Simulation summary

At the PET-OMat-S (machine-learned potential) level, Pt$_3$IrCa$_2$ (R$\bar{3}$m) shows a volume of the conventional unit cell (hexagonal axes, Z = 3) of 337.9 Å³. At the DFT-PBE level, AgAl (R-3m) shows a unit cell volume (hexagonal axes, Z = 6) of 204.5 Å³.